First-principles data

1. intermetallic HfZrZnGa (F222, #22): HSE06 hybrid DFT cell volume V (Z = 4) 293.8 Å³
2. K3AuC4N4 (R3c, #161): vdW-DF3-opt2 cell volume V (hexagonal axes, Z = 6) 1391 Å³, volume per atom 19.31 Å³
3. hafnium vanadium oxide (HfV2O6) (Pbcn, #60): HSE06 hybrid DFT cell volume V (36 atoms) 365.4 Å³
4. FePd2Pt (P4/mmm): r2SCAN meta-GGA cell volume V 57.68 Å³, number of formula units Z 1